Calculated properties

Co<sub>2</sub>HgTi [Fm-3m] by PET-OMat-S (machine-learned potential) -> volume of the conventional unit cell (Z = 4) 224.0 Å³
MgO<sub>6</sub>Sc<sub>2</sub>Si [P-6m2] by optPBE-vdW -> unit-cell volume 110.3 Å³, number of formula units Z 1
AlNb<sub>2</sub>TaV<sub>2</sub> [C2/m] by GGA-PBEsol -> volume of the unit cell 189.4 Å³, number of atoms in the cell 12
Ag<sub>2</sub>F<sub>5</sub>Sc [Immm] by LDA -> unit-cell volume (16 atoms) 214.5 Å³
MnPTi [P-62m] by GGA-PBE -> unit cell volume 113.0 Å³, number of atoms in the cell 9
Cu2InGaSe4 [C2] by GGA-PBE -> volume of the conventional unit cell 385.3 Å³, number of formula units Z 2, volume per atom 24.08 Å³
Al<sub>12</sub>PdSc<sub>3</sub> [P4/mmm] by r²SCAN -> volume of the conventional unit cell (16 atoms) 265.4 Å³, volume per atom 16.59 Å³
Al<sub>2</sub>MnPt<sub>2</sub>Zn<sub>2</sub> [R-3m] by r²SCAN -> unit-cell volume (hexagonal axes) 320.5 Å³, number of formula units Z 3, volume per atom 15.26 Å³
SrZn<sub>5</sub> [P6/mmm] by LDA -> unit-cell volume (Z = 1) 103.5 Å³, volume per atom 17.25 Å³
GeSi [P-6m2] by PET-MAD-S 1.6 (machine-learned potential) -> cell volume V 85.54 Å³, number of formula units Z 2
B<sub>8</sub>N<sub>7</sub>P [P3m1] by PET-OMAD-S (machine-learned potential) -> cell volume 105.6 Å³, number of formula units Z 1, volume per atom 6.597 Å³
GaTaO4 [C2/m] by r²SCAN -> cell volume (24 atoms) 301.6 Å³